Computed values

Formula & Symmetry & Method & Remark & Result \\
\hline
Fe2TiO4 & Imma & HSE06+D3 & D3 may have made this false & conventional cell volume 302.7 Å³; number of atoms in the cell 28 \\
HgSe$_2$Zn & Pmc2$_1$, #26 & PET-OMat-S (machine-learned potential) & - & conventional cell volume 216.0 Å³; number of formula units Z 2 \\
A15 trivanadium silicide & Pm$\bar{3}$n, #223 & PBE & - & conventional cell volume 103.9 Å³; number of atoms in the cell 8 \\
LiMgLaPd2 & F222 & PET-MAD-S 1.6 (machine-learned potential) & - & conventional cell volume 407.1 Å³; number of atoms in the cell 20 \\